Computed values

## Al4 As1 P2 Sb1 in Pmm2
HSE06@PBE results
calculated band-gap energy: 1.12 eV

## ZrGeTe4 in Cmc21
r2SCAN+D4 results
theoretical density: 6.14 g/cm³
energy above the convex hull of competing phases: -34 meV atom⁻¹

## As4 Ca1 Y4 in I4/mmm
r2SCAN meta-GGA results
maximum zone-center phonon frequency without the nonanalytic correction: 237 cm^-1
lowest optical phonon frequency: 48 cm^-1
in-phase vibration frequency of Ca and its periodic replicas: 133 cm^-1

## YWN3 in Ama2
r2SCAN meta-GGA results
theoretical density: 8.68 g/cm³
energy above the convex hull of competing phases: 39 meV atom⁻¹
cohesive energy: 6.46 eV per atom

## Cu1 Ga1 Se4 Sn1 in I4̄
r2SCAN meta-GGA results
theoretical density: 5.36 g/cm³
energy above the convex hull of competing phases: 7 meV atom⁻¹
cohesive energy: 3.38 eV per atom
experimental value: Cu1 Ga1 Se4 Sn1 (tetragonal): density 5.42 g/cm³ (calculated from X-ray cell)

## LaYO3 in P3m1
PBE0@PBE results
calculated minimum vertical band gap: 7.072 eV

## I2 Pm2 Tl1 in R3̄m, wavelength: 530, thickness: 10
r2SCAN, from the optical spectrum results
plasma frequency of the conduction electrons: 2.15 eV

## SrIrGe3 in I4mm
isotropic Eliashberg theory in PBEsol results
isotropic Migdal–Eliashberg critical temperature: 0.2 K

## Hf1 N3 Ti2 in I4/mmm
r2SCAN meta-GGA results
lowest optical phonon frequency at Γ (imaginary shown as negative): 162.5 cm^-1

## Al1 Ba1 H1 Si1 in P3m1
r2SCAN's bands fitted to HSE06's (with spin-orbit coupling) results
HSE06+SOC band gap of the bands used: 1.18 eV

## alpha-platinum dioxide in P3̄m1
HSE06 hybrid DFT results
calculated minimum vertical gap between the valence and conduction bands: 3.60 eV

## Ca1 Si4 Y1 in I4̄m2
r2SCAN meta-GGA results
V/N: 20.0 A^3/atom

## C3 Nb2 Zr1 in P3̄m1
DFT (PBEsol) results
electrical resistivity at 300 K: 22.5 μΩ-cm

## Ca in 10 nm of Ga18In18N36
VASP (PBE+U) results
Et − Ev: 0.5029 eV
electron-capture barrier energy: 0.299 eV
log10 of the Shockley–Read–Hall lifetime: -6.05 s

## CsCrCl3 in P3121
r2SCAN+U results
theoretical density: 3.64 g/cm³
energy above the convex hull of competing phases: 21 meV atom⁻¹

## CsLuCd3Te5 in R3m
HSE06 hybrid DFT results
calculated band-gap energy: 1.95 eV

## barium manganate in Pnma
r2SCAN meta-GGA results
theoretical density: 4.71 g/cm³
energy above the convex hull of competing phases: 31 meV atom⁻¹
cohesive energy: 4.95 eV per atom
electronic DOS g(EF): 0.45 per eV per atom
experimental value: density 4.85 g/cm³ (298 K)

## Ca4 O6 Si1 in R3̄c
r2SCAN meta-GGA results
theoretical density: 3.62 g/cm³
energy above the convex hull of competing phases: 164 meV atom⁻¹
cohesive energy: 5.85 eV per atom

## F4 Li1 Mo1 N2 in I4̄
r2SCAN meta-GGA results
theoretical density: 3.16 g/cm³
cohesive energy: 4.57 eV per atom
electronic DOS g(EF): 0.16 per eV per atom

## Ba3 N1 Pt1 in P2₁/c
r2SCAN+rVV10 results
ΔHf: -0.67 eV per atom

## Au2 Gd1 Zn1 in Fm3̄m
r2SCAN meta-GGA results
largest atomic magnetic moment: 7.07 μB
Js: 1.07 T
absolute DOS spin polarization at EF: 5 %
ferromagnetic stabilization energy relative to the lowest competing magnetic order: 4 meV per magnetic atom

## B1 Co1 Ni1 in Ima2, (010) slab, d_slab = 7.4 Å
DFT (PBEsol) results
DOS within ~0.2 eV of EF: 0.977 states/eV per atom
DOS spin polarization near EF: -25.39 %
largest atomic spin magnetic moment: 1.304 μB

## Hf5Te4 in I4/m
r2SCAN+rVV10 results
fraction of incident solar radiation absorbed by a flat surface: 49 %
plasmonic figure of merit −ε′/ε″ at 633 nm: 0.04
633 nm reflectivity: 49 %
daylight transmittance at a film thickness of 10 nm: 36 %
variation of reflectance R with polarisation at 633 nm: 15 points

## hafnium silicate in Cmmm
DFT-LDA results
static εr: 20.7
experimental value: HfSiO4 (amorphous): static permittivity 11

## Cs1 Hg2 Na1 S3 in Pmm2
HSE06 hybrid DFT results
calculated band-gap energy: 1.63 eV

## zinc selenide in Cmc2₁
DFT (PBEsol) results
bulk modulus K: 65 GPa
experimental value: ZnSe (F-43m): bulk modulus 61.8 GPa

## layered lithium iron(III) oxide
HSE06 hybrid DFT results
calculated minimum vertical gap between the valence and conduction bands: 3.70 eV
theoretical density: 4.33 g/cm³
experimental value: LiFeO2 (cubic, Fm-3m): density 4.368 g/cm³ (single crystal)

## Ba1 Li1 Pt3 Sr1 in R3m
r2SCAN+rVV10 results
ΔHf: -0.77 eV per atom

## Ga1 Pt1 Zr1 in Pnma
r2SCAN meta-GGA results
magnetic moment: 0.00 μ_B/atom

## willemite-II silicon nitride, ε_biax = -3% in the (111) plane
DFT (PBE) results
static εr: 9.5
experimental value: unstrained Si3N4 (phase not stated): static permittivity 7.4

## ordered ZnS₀.₅Se₀.₅ in P4̄m2, ε_biax = +3% in the (001) plane
DFT (PBEsol) results
lowest optical phonon frequency at Γ (imaginary shown as negative): 79.42 cm^-1
average ε∞: 6.836
n∞ (orientational average): 2.615

## In1 P1 Pd5 in P4/mmm
DFT (PBEsol) results
ΔHf: -0.61 eV per atom